Calculated properties

In-Ga compound In$_5$Ga$_3$ (#65)
functional: DFT-r2SCAN
average Bader volume of In: 25.5 Å3
average Bader volume of Ga: 19.2 Å3

amorphous 61.9SnO$_2$–27.6ZnO–10.5In$_2$O$_3$ (mol%)
functional: r2SCAN with HSE06's shift
remark: a learned potential made the glass
refractive index (633 nm): 2.097

Eu-Ca-Zn compound EuCa$_2$Zn$_2$ (#65)
functional: SOGGA
magnetization M: 1.5 μB per atom

BaIn4Sn2 (P42/mnm)
functional: DFT-r2SCAN
CIELAB lightness: 89
redness (a*): -1
CIE b*: 1
C* (CIELAB color): 2

Y-Sc-Pd-Ga compound YScPd$_4$Ga$_2$ (#187)
functional: DFT-r2SCAN
EFG tensor eigenvalue V$_{zz}$ for Y: -5.15 ×10²¹ V/m²
yttrium electric field gradient (EFG) asymmetry parameter: 0.00
EFG tensor eigenvalue V$_{zz}$ for Sc: -2.17 ×10²¹ V/m²
scandium electric field gradient (EFG) asymmetry parameter: 0.00
Sc quadrupolar coupling constant C$_Q$ (absolute value): 11.5 MHz
frequency of the uppermost Sc NQR line: 2.47 MHz

Zr4Ni2N (Fd-3m)
functional: DFT-r2SCAN
EFG tensor eigenvalue V$_{zz}$ for Ni: 3.41 ×10²¹ V/m²
nickel electric field gradient (EFG) asymmetry parameter: 0.00
Ni quadrupolar coupling constant C$_Q$ (absolute value): 13.4 MHz
frequency of the uppermost Ni NQR line: 6.68 MHz
EFG tensor eigenvalue V$_{zz}$ for N: 0.45 ×10²¹ V/m²
nitrogen electric field gradient (EFG) asymmetry parameter: 0.00

Ta-Nb-Rh compound TaNb$_4$Rh$_5$ (#123)
functional: DFT-r2SCAN
shear modulus: 82.5 GPa
Young's modulus E: 222 GPa
Poisson's ratio (μ): 0.35
mass density: 11.3 g/cm³
hydrostatic bulk modulus: 240 GPa
universal anisotropy index A^U: 1.7

Sc-Ti-Rh compound Sc$_2$TiRh$_3$ (#123)
functional: DFT-r2SCAN
σ$_{abs}$/V for a small spherical nanoparticle in water at λ = 400–700 nm: 15 μm²/μm³
σ$_{abs}$/V for a small spherical nanoparticle in water at λ = 700–1350 nm: 6.1 μm²/μm³

Ba-Ag-In compound Ba$_2$AgIn$_7$ (#115), neutral In monovacancy (site 1 of 5), 30-atom cell
functional: rev-vdW-DF2
DOS near E$_F$ (about ±0.4 eV): 0.441 states/eV per atom

Hf-Fe-Co compound Hf$_2$FeCo$_6$ (#12), +3% biaxial strain in the (010) plane
functional: DFT-r2SCAN
DOS near E$_F$ (about ±0.2 eV): 0.904 states/eV per atom
spin polarization near E$_F$: -50.22 %
largest on-site spin moment: 2.561 Bohr magnetons

Bi$_{12}$CoO$_{20}$ sillenite
functional: r2SCAN+U
E above hull: 14 meV per atom
mass density: 9.06 g/cm³
energy of formation including the spin-orbit interaction: -1.181 eV per atom

S1 Se3 W2 (#187)
functional: r2SCAN+rVV10
band gap pressure coefficient: -14.9 meV/GPa
theoretical hydrostatic deformation potential of the gap (dE_g/dlnV): 0.59 eV
theoretical hydrostatic deformation potential of the lowest direct gap (dE/d ln V): -1.17 eV
hydrostatic bulk modulus: 39.8 GPa